Calculated properties

crystal  symmetry  case  functional  result
strontium zinc oxide  Pnma, orthorhombic  -  HSE06 with spin-orbit coupling where it matters, averaged at 300 K, over all directions  mean hole mass in HSE06 2.04 mₑ
Sc$_3$Ag$_4$Ga$_2$  C2/m, monoclinic  -  DFT (r2SCAN)  permittivity at 633 nm (ε1) -4.8; permittivity at 633 nm (ε2) 13
zinc metagermanate ilmenite  -  +3% biaxial strain in (11$\bar{2}$0), no Poisson relaxation  RS-DDH  calculated band gap 4.54 eV
MoPAs  C2/m, monoclinic  -  PET-MAD-S 1.6 (machine-learned potential)  lowest optical phonon at the zone centre (negative if imaginary) 143.4 cm⁻¹